DFT results

1. cubic Ta6CrAl (#200): r²SCAN energy above hull (E_hull) 56 meV per atom, cohesive energy of the solid 6.92 eV atom⁻¹, N(EF) 0.70 per eV per atom, bare electronic specific heat coefficient γ 13.20 mJ/(mol K²), D_calc 14.08 g/cm^3, spin-orbit-corrected formation energy per atom -0.066 eV atom⁻¹
2. triclinic C6H12Li2O12S2 (#2): r2SCAN+rVV10 S_vib(50 K) 31 J/(mol K), S_vib(100 K) 102 J/(mol K), S_vib(200 K) 258 J/(mol K), S_vib(298 K) 401 J/(mol K), S_vib(600 K) 755 J/(mol K), S_vib(1000 K) 1085 J/(mol K)
3. tetragonal Ti2Pd2Zn (#127): r²SCAN energy above hull (E_hull) 112 meV per atom, cohesive energy of the solid 4.24 eV atom⁻¹, N(EF) 0.52 per eV per atom, bare electronic specific heat coefficient γ 6.20 mJ/(mol K²), D_calc 7.78 g/cm^3
4. Gd4PtCd (F-43m): r²SCAN energy above hull (E_hull) 3 meV per atom, cohesive energy of the solid 4.41 eV atom⁻¹, N(EF) 0.79 per eV per atom, bare electronic specific heat coefficient γ 11.16 mJ/(mol K²), D_calc 9.42 g/cm^3, spin-orbit-corrected formation energy per atom -0.598 eV atom⁻¹
5. orthorhombic La2CoSn4 (#38): r²SCAN energy above hull (E_hull) 6 meV per atom, cohesive energy of the solid 4.28 eV atom⁻¹, N(EF) 0.40 per eV per atom, bare electronic specific heat coefficient γ 6.65 mJ/(mol K²), D_calc 7.25 g/cm^3, spin-orbit-corrected formation energy per atom -0.619 eV atom⁻¹
6. tetragonal TiCo3(100) slab (#139), thickness t = 3.6 Å: PBEsol+DMFT Sommerfeld coefficient 51.12 mJ/(mol K²)
7. tetragonal NbNi4As2 (#136): PBEsol+DMFT at 600 K with a fixed double counting relative DMFT spectral weight of the magnetic ions at the poorer gap edge (taken as 0 for no gap or a gap set by a wide band) 0.00 %, electronic heat capacity coefficient by DMFT 17.5 mJ/(mol K²)
8. trigonal CdSb2O6 (#162): r2SCAN, quasi-harmonic to first order, at constant pressure, with the electrons' part, if any Cp(300 K) from r2SCAN 167.4 J/(mol K)
9. NbW, thin (111)-oriented layer, thickness: approx. 7 Å: PBEsol+DMFT Sommerfeld coefficient 4.992 mJ/(mol K²)
10. rhombohedral CdAlPS (#160): PBEsol lowest optical-branch frequency at the BZ center (negative for an imaginary mode) 69.11 cm-1, one-third of the trace of the high-frequency dielectric tensor 7.229, directionally averaged linear coefficient of thermal expansion (CTE) at room temperature 4.050 ppm/K, Grüneisen parameter at room temperature 0.547, constant-pressure heat capacity at room temperature 87.72 J/(mol K), 298.15 K entropy 112.56 J/(mol K)
11. orthorhombic LaPdGa4 (#63): r²SCAN energy above hull (E_hull) 64 meV per atom, cohesive energy of the solid 3.88 eV atom⁻¹, N(EF) 0.30 per eV per atom, bare electronic specific heat coefficient γ 4.20 mJ/(mol K²), D_calc 7.51 g/cm^3
12. orthorhombic LiUHfS4 (#74): r²SCAN energy above hull (E_hull) 43 meV per atom, cohesive energy of the solid 5.39 eV atom⁻¹, N(EF) 0.20 per eV per atom, bare electronic specific heat coefficient γ 3.36 mJ/(mol K²), D_calc 5.56 g/cm^3, spin-orbit-corrected formation energy per atom -1.773 eV atom⁻¹